Computed values

Q: What does HSE06 give for monoclinic Rb3Ag2GaS4 (P21/c)?
A: The computed minimum vertical gap between the valence and conduction bands is 3.00 eV.

Q: What does HSE06 give for monoclinic Ga4GeS7 (Pc)?
A: The computed minimum vertical gap between the valence and conduction bands is 3.32 eV and the computed band gap with SOC is 3.26 eV.

Q: What does HSE06 give for tetragonal ZnInGaTe4 (I-4)?
A: The computed minimum vertical gap between the valence and conduction bands is 1.84 eV, the computed band gap with SOC is 1.54 eV and the computed lowest direct bandgap including spin-orbit interaction is 1.54 eV.

Q: What does HSE06 give for triclinic C16H19IO3S (P-1)?
A: The computed minimum vertical gap between the valence and conduction bands is 3.99 eV, the computed band gap with SOC is 3.96 eV and the computed lowest direct bandgap including spin-orbit interaction is 3.96 eV.